Q: What does SevenNet-l3i5 (machine-learned potential) give for tetragonal Fe4Ir3Ni (I4/mmm, no. 139) (remark: not the ground state; doubtful: it relaxed to a cell whose proportions differ from the given one's by over 8%)?
A: The incompressibility is 154 GPa.

Q: What does r²SCAN give for monoclinic CsAlS2 (C2/c, no. 15)?
A: The incompressibility is 17 GPa.

Task: estimate the r²SCAN result for Fe2VSn (Fm-3m).
Answer: incompressibility 152 GPa

Q: What does r²SCAN+U give for rhombohedral Li4Cu3NiO7F (R3m, no. 160)?
A: The incompressibility is 123 GPa.